BaSrCa2Sb2O (I4mm) | r²SCAN + spin-orbit coupling | valence-band spin splitting: 0.00 meV | spin splitting of the conduction band: 0.00 meV
LaAgSe2 (Cc) | r²SCAN + spin-orbit coupling | valence-band spin splitting: 0.00 meV | spin-splitting coefficient α_VB: 0.06 eV Å | spin splitting of the conduction band: 0.00 meV | conduction-band spin-splitting coefficient α: 0.10 eV Å